trigonal Au2 Cu1 Pt3 (space group P-3m1, #164), -0.5% [1-100] uniaxial strain | r2SCAN | avg. transverse strain εT 0.179 %